Task: estimate the r2SCAN result for Y2PtZn (space group P21/m).
Answer: spectral extent of optical hyperbolicity 0.00 eV and mean imaginary part of the interband dielectric function from 800 to 2500 nm 42